Calculated properties

orthorhombic aluminium vanadate [Cmcm, #63] was studied in DFT-r2SCAN, where its conventional cell volume equals 258.1 Å³ and its number of formula units Z equals 4. Within DFT-r2SCAN, orthorhombic CsRbMg4Hg4As6 [Fmmm, #69] is found to have a unit-cell volume of 1726 Å³ and a number of formula units Z of 4. B2 AlRu was studied in SevenNet-l3i5 (machine-learned potential), where its volume of the conventional unit cell equals 27.14 Å³ and its number of formula units Z equals 1. cubic SnSi7 [P-43m, #215] was studied in DFT-PBE, where its volume of the conventional unit cell equals 177.1 Å³ and its number of formula units Z equals 1. Within r2SCAN+rVV10, YBr3(ClO2)2 [P-1] is found to have a unit cell volume of 202.5 Å³, a number of formula units Z of 1 and a volume per atom of 20.25 Å³. rhombohedral Zr4O [R-3, #148] was studied in DFT-r2SCAN, where its unit-cell volume (hexagonal axes, Z = 9) equals 861.3 Å³ and its volume per atom equals 19.14 Å³. tetragonal Nb5Pt3 [P-4m2, #115] was studied in PET-MAD-S 1.6 (machine-learned potential), where its conventional cell volume equals 135.1 Å³, its number of atoms in the cell equals 8 and its volume per atom equals 16.88 Å³. rhombohedral AuScO2 [R-3m, #166] was studied in DFT-r2SCAN, where its unit cell volume (hexagonal axes) equals 165.6 Å³ and its number of atoms in the cell equals 12. Within DFT-r2SCAN, NaRa2O6Cl [Fm-3m] is found to have a unit cell volume of 557.1 Å³, a number of formula units Z of 4 and a volume per atom of 13.93 Å³. Within vdW-DF3-opt2, calomel (mercury(I) chloride) is found to have a unit cell volume of 219.1 Å³ and a number of atoms in the cell of 8. Within DFT-PBE, trigonal InAlN2 [P3m1, #156] is found to have a unit cell volume of 106.0 Å³, a number of formula units Z of 2 and a volume per atom of 13.25 Å³. Within DFT-PBEsol, Pb3SnHg2Te6 [P3m1] is found to have a cell volume V of 370.0 Å³ and a number of atoms in the cell of 12. tetragonal ScHf2NbO8 [I-4m2, #119] was studied in MACE-MPA-0+D3(BJ) (machine-learned potential), where its unit-cell volume equals 314.3 Å³ and its number of formula units Z equals 2. Within r2SCAN+rVV10, orthorhombic Li2MnSe2 [Pmn2_1, #31] is found to have a volume of the conventional unit cell of 208.3 Å³ and a number of atoms in the cell of 10. tetragonal Fe2RuGa3 [P4/mmm, #123] was studied in SevenNet-l3i5 (machine-learned potential), where its unit cell volume equals 76.16 Å³ and its number of atoms in the cell equals 6. trigonal gadolinium oxytelluride [P-3m1, #164] was studied in DFT-r2SCAN, where its conventional cell volume equals 98.75 Å³, its number of atoms in the cell equals 5 and its volume per atom equals 19.75 Å³. orthorhombic RbGaBr4 [Pnma, #62] was studied in r2SCAN+rVV10, where its cell volume V equals 837.4 Å³ and its number of atoms in the cell equals 24. layered LiRhO2 [R-3m, #166] was studied in DFT-r2SCAN, where its unit-cell volume (hexagonal axes, 12 atoms) equals 113.4 Å³. Within r2SCAN+rVV10, cubic Bi12TaO20 [I23, #197] is found to have a unit-cell volume of 1070 Å³, a number of formula units Z of 2 and a volume per atom of 16.21 Å³. Within DFT-r2SCAN, ZrTiO4 [C2/m] is found to have a unit cell volume (24 atoms) of 320.3 Å³. Ta2V3Cr [R-3m] was studied in AM05, where its cell volume (hexagonal axes) equals 258.4 Å³ and its number of formula units Z equals 3. Within DFT-PBEsol, MgHfCuZn [F-43m] is found to have a unit-cell volume (Z = 4) of 256.9 Å³. AlInPAs [R3m] was studied in DFT-PBE, where its volume of the unit cell (hexagonal axes, 12 atoms) equals 299.2 Å³. Within r2SCAN+rVV10, BaIn2P2 [P21/m] is found to have a cell volume of 544.2 Å³ and a number of formula units Z of 4. Within DFT-PBEsol, tetragonal HfGeS [P4/nmm, #129] is found to have a volume of the unit cell (6 atoms) of 101.5 Å³. Within r2SCAN+rVV10, rhombohedral LiMgTiWO6 [R3, #146] is found to have a unit-cell volume (hexagonal axes, 30 atoms) of 305.7 Å³. Within PET-OMAD-S (machine-learned potential), trigonal RuAu [P-3m1, #164] is found to have a unit cell volume of 60.81 Å³ and a number of formula units Z of 2. La2PtPdP2 [P-6m2] was studied in DFT-PBEsol, where its unit cell volume equals 122.9 Å³, its number of formula units Z equals 1 and its volume per atom equals 20.48 Å³. Within PET-OMAD-S+D3(BJ) (machine-learned potential), orthorhombic Cd3STe2 [Imm2, #44] is found to have a volume of the conventional unit cell (Z = 2) of 356.0 Å³ and a volume per atom of 29.66 Å³. hexagonal Sm3Co11B4 [P6/mmm, #191] was studied in DFT-r2SCAN, where its conventional cell volume (18 atoms) equals 216.5 Å³. orthorhombic AlBN2 [Cmm2, #35] was studied in r2SCAN+rVV10, where its volume of the unit cell equals 93.01 Å³, its number of formula units Z equals 2 and its volume per atom equals 11.63 Å³. Within DFT-r2SCAN, tetragonal MgIr2Sn [P4/mmm, #123] is found to have a volume of the conventional unit cell of 63.12 Å³, a number of atoms in the cell of 4 and a volume per atom of 15.78 Å³.